Computed values

Task: estimate the vdW-DF3-opt1 result for Nb2MoW [Ama2] (remark: doubtful: it includes the strain energy of another functional's geometry).
Answer: mixing enthalpy with respect to Pm-3n Nb3W and Pm-3n Mo3W -18.46 meV atom⁻¹